With PBE, we obtain for tetragonal Ba4PtBi2 in I-42d a conventional cell volume of 1137 Å³, a number of formula units Z of 4 and a volume per atom of 40.60 Å³. With HSE06+D3, we obtain for monoclinic PtS2Cl2 in C2/m a conventional cell volume of 211.4 Å³ and a number of formula units Z of 2.